## ordered Sc3Hf0.5Zr1.5 in P21/m
DFT-r2SCAN results
Vzz at the Hf nucleus: -15.4 ×10²¹ V/m²
quadrupole asymmetry parameter for hafnium: 0.30
modulus of the hafnium nuclear quadrupole coupling e²Qq/h: 1258 MHz
highest Hf NQR frequency: 267 MHz

## AuGe2S2 in C2/m
HSE06 + SOC results
undoped electrical conductivity over relaxation time along the best-conducting direction at 300 K: 260 ×10¹⁸ per Ω m s
undoped electrical conductivity over relaxation time along the best-conducting direction at 600 K: 260 ×10¹⁸ per Ω m s
undoped electrical conductivity over relaxation time along the best-conducting direction at 900 K: 260 ×10¹⁸ per Ω m s
second-largest eigenvalue of the σ/τ tensor at zero doping and 300 K: 110 ×10¹⁸ per Ω m s
second-largest eigenvalue of the σ/τ tensor at zero doping and 600 K: 110 ×10¹⁸ per Ω m s
second-largest eigenvalue of the σ/τ tensor at zero doping and 900 K: 100 ×10¹⁸ per Ω m s

## AlO6ScTe in P-31c, holes in the valence band
HSE06 + SOC results
maximum power factor per unit relaxation time (PF/τ) at 300 K: 27 ×10¹⁰ W/(m K² s)
maximum power factor per unit relaxation time (PF/τ) at 600 K: 41 ×10¹⁰ W/(m K² s)
maximum power factor per unit relaxation time (PF/τ) at 900 K: 44 ×10¹⁰ W/(m K² s)

## CsMnH3 in P63/mmc
DFT-r2SCAN results
mh* (ab plane): 7.3 mₑ
effective mass of holes in the c direction: 3.5 mₑ

## ordered In0.5Al0.5As0.75Sb0.25 in R3m, +3% axial strain along [1-100] at fixed cross-section
PET-OMat-S (machine-learned potential) results
strain energy: 6.303 meV/atom
uniaxial normal stress (compression negative): 2.346 GPa

## AgF6FrSn in P312
r2SCAN+SOC results
heat of formation: -2.50 eV atom⁻¹

## HfCuZn2 in F-43m
DFT-r2SCAN results
unscreened intraband plasma energy: 5.74 eV
energy of the lowest-lying plasmon: 14.27 eV
onset of interband transitions: 0.47 eV
−Re(ε)/Im(ε) at a wavelength of 633 nm: 0.09
solar absorptance at zero transmittance: 46 %
visible light transmittance of a 10 nm film: 29 %

## InLaSe5Sn3 in R3m
DFT-r2SCAN results
net magnetic moment μ: 0.00 μB/atom